[DFT (r2SCAN)] H1 Lu1 O1 [R-3m] (remark: without LO-TO splitting): top zone-centre optical mode = 1202 1/cm
[DFT (PBEsol)] Ga4 Hf1 Zr3 [Cm] (remark: without LO-TO splitting): top zone-centre optical mode = 258 1/cm
[PET-OMat-S (machine-learned potential)] Au4 Nb1 [I4/m] (remark: without LO-TO splitting): top zone-centre optical mode = 151 1/cm
[hybrid DFT (HSE06)] As2 Bi1 Sc3 [P-3m1] (remark: without LO-TO splitting): top zone-centre optical mode = 277 1/cm
[hybrid DFT (HSE06)] Fe1 Ti5 [P4/mmm] (remark: without LO-TO splitting): top zone-centre optical mode = 335 1/cm
[PET-OMat-S (machine-learned potential)] Hf3 Rh6 Sc1 Y2 [I4mm] (remark: without LO-TO splitting): top zone-centre optical mode = 235 1/cm
[MEAM (force field)] Ni5 Ti1 [Cmmm], under uniaxial strain of -1% in the [001] direction (remark: without LO-TO splitting): top zone-centre optical mode = 346 1/cm
[DFT (r2SCAN)] Cs2KRuH6 [Fm-3m] (remark: doubtful: the run may have ended in a false, metastable or unconverged electronic or spin state; without LO-TO splitting): top zone-centre optical mode = 1956 1/cm